Calculated properties

formula; space group; functional; result
CaEu2Cu2O6; C2/c; DFT-r2SCAN; net moment 14.00 μB/formula unit
Al12Ta5Ti3Hf8; Cmm2, orthorhombic; DFT-r2SCAN; net magnetic moment 0.00 μB per formula unit
Rb2BrF3; C2/m; r2SCAN+rVV10; net moment 0.00 μB per formula unit
NiCrSb2; P-3m1, trigonal; DFT-r2SCAN; net moment 0.00 μB/formula unit